Crystal	Space group	Method	Frequency of the highest polar LO mode [cm^-1]
Ca2 O6 V1 Y1	#14	r²SCAN	718